Simulation summary

| Compound | Space group | Theory | Energy above hull [meV/atom] | Density [g/cm³] |
|---|---|---|---|---|
| AgFeF4 | Cmcm | r²SCAN+U | 11 | 4.83 |